Formula & Symmetry & Method & Average C Bader charge [e] & Average H Bader charge [e] & Average O Bader charge [e] & Average N Bader charge [e] \\
\hline
C$_{24}$H$_{27}$NO$_6$ & P1 & r2SCAN+rVV10 & 0.21 & 0.13 & -1.22 & -1.31 \\